Calculated properties

With r2SCAN, we obtain for Ba$_{3}$Y$_{2}$MoO$_{9}$ (space group P$\bar{3}$m1, #164) an energy above hull of 9 meV/atom, a cohesive energy of 6.22 eV/atom and a density of 5.93 g/cm³. Calculations on GdSI (space group Pmmn, #59) with r²SCAN+rVV10 yield an energy above hull of 14 meV/atom, a cohesive energy of 4.97 eV/atom, a density of 5.02 g/cm³ and a formation energy with spin-orbit coupling of -2.022 eV/atom. When GdSI (hexagonal, P-6) is measured, the density is 4.98 g/cm³ (X-ray density). Calculations on Ca$_{3}$Fe$_{2}$O$_{6}$ (space group I4/mmm, #139) with r²SCAN+U yield an energy above hull of 43 meV/atom and a density of 3.97 g/cm³. With r2SCAN, we obtain for K$_{2}$CaThF$_{8}$ (space group I$\bar{4}$m2, #119) an energy above hull of 35 meV/atom, a cohesive energy of 5.34 eV/atom, a density of 4.34 g/cm³ and a formation energy with spin-orbit coupling of -3.947 eV/atom. With r²SCAN+rVV10, we obtain for C$_{12}$H$_{20}$Cl$_{2}$PdS$_{2}$ (space group P$\bar{1}$, #2) an energy above hull of 63 meV/atom, a cohesive energy of 4.31 eV/atom and a density of 1.93 g/cm³. Calculations on Ag$_{3}$CrO$_{4}$F (space group P$\bar{4}$3m, #215) with r2SCAN yield an energy above hull of 12 meV/atom, a cohesive energy of 3.86 eV/atom and a density of 5.97 g/cm³. Calculations on TlPu$_{2}$O$_{6}$ (space group P312, #149) with r²SCAN+U yield an energy above hull of 247 meV/atom and a density of 9.85 g/cm³. Calculations on Ba3(AsO4)2 (space group R-3m) with r2SCAN yield an energy above hull of 0.0 meV/atom, a cohesive energy of 5.18 eV/atom and a density of 5.57 g/cm³. As measured, Ba3(AsO4)2 (R-3m) has a density of 5.6 g/cm³ (trigonal). Calculations on Rb$_{2}$MnPdBr$_{6}$ (space group Fm$\bar{3}$m, #225) with r²SCAN+U+rVV10 yield an energy above hull of 46 meV/atom and a density of 4.61 g/cm³. Calculations on Cs$_{3}$Tl(SeO$_{3}$)$_{2}$ (space group P$\bar{3}$m1, #164) with r2SCAN yield an energy above hull of 3 meV/atom, a cohesive energy of 3.61 eV/atom, a density of 4.96 g/cm³ and a formation energy with spin-orbit coupling of -1.403 eV/atom. With r2SCAN, we obtain for La$_{2}$Pa$_{2}$O$_{7}$ (space group Fd$\bar{3}$m, #227) an energy above hull of 0.0 meV/atom, a cohesive energy of 7.50 eV/atom, a density of 8.24 g/cm³ and a formation energy with spin-orbit coupling of -3.840 eV/atom. With r²SCAN+U+rVV10, we obtain for CeFe2Br8 (space group C2/m) an energy above hull of 106 meV/atom and a density of 4.22 g/cm³. Calculations on SrIn$_{2}$Te$_{2}$Se$_{2}$ (space group Cccm, #66) with r²SCAN+rVV10 yield an energy above hull of 40 meV/atom, a cohesive energy of 3.54 eV/atom, a density of 5.31 g/cm³ and a formation energy with spin-orbit coupling of -1.013 eV/atom. Calculations on Ca3CrN4 (space group Pbca) with r2SCAN yield an energy above hull of 0.0 meV/atom, a cohesive energy of 4.79 eV/atom and a density of 3.24 g/cm³. Calculations on C$_{16}$H$_{15}$N$_{3}$OS (space group P$\bar{1}$, #2) with r²SCAN+rVV10 yield an energy above hull of 218 meV/atom, a cohesive energy of 5.01 eV/atom and a density of 1.42 g/cm³. With r²SCAN+rVV10, we obtain for PbGa2I2Br2 (space group C2/m) an energy above hull of 105 meV/atom, a cohesive energy of 2.72 eV/atom, a density of 5.03 g/cm³ and a formation energy with spin-orbit coupling of -0.535 eV/atom. Calculations on Tl2Ta2(HP5O16)(PO4)2 (space group P21/m) with r2SCAN yield an energy above hull of 0.0 meV/atom, a cohesive energy of 5.52 eV/atom, a density of 4.42 g/cm³ and a formation energy with spin-orbit coupling of -2.330 eV/atom. Calculations on Cs$_{2}$CaHg$_{2}$Se$_{4}$ (space group C2/m, #12) with r²SCAN+rVV10 yield an energy above hull of 16 meV/atom, a cohesive energy of 2.96 eV/atom, a density of 5.98 g/cm³ and a formation energy with spin-orbit coupling of -1.177 eV/atom. With r²SCAN+rVV10, we obtain for K$_{2}$CdSnCl$_{6}$ (space group R3, #146) an energy above hull of 46 meV/atom, a cohesive energy of 3.15 eV/atom, a density of 3.00 g/cm³ and a formation energy with spin-orbit coupling of -1.695 eV/atom. Calculations on C$_{3}$H$_{5}$NO$_{3}$ (space group P2$_{1}$/c, #14) with r²SCAN+rVV10 yield an energy above hull of 153 meV/atom, a cohesive energy of 4.66 eV/atom and a density of 1.69 g/cm³. With r²SCAN+U, we obtain for Cs$_{2}$LiNpI$_{6}$ (space group R$\bar{3}$m, #166) an energy above hull of 7 meV/atom and a density of 4.66 g/cm³. Calculations on MgZn$_{2}$N$_{2}$ (space group P$\bar{3}$m1, #164) with r2SCAN yield an energy above hull of 30 meV/atom, a cohesive energy of 3.17 eV/atom and a density of 5.60 g/cm³. Calculations on Cs$_{6}$H$_{2}$ClF$_{3}$ (space group C2/m, #12) with r²SCAN+rVV10 yield an energy above hull of 29 meV/atom, a cohesive energy of 3.03 eV/atom and a density of 4.06 g/cm³. Calculations on Cs$_{2}$HgCd$_{2}$Se$_{4}$ (space group C2/m, #12) with r²SCAN+rVV10 yield an energy above hull of 45 meV/atom, a cohesive energy of 2.66 eV/atom, a density of 5.94 g/cm³ and a formation energy with spin-orbit coupling of -0.906 eV/atom.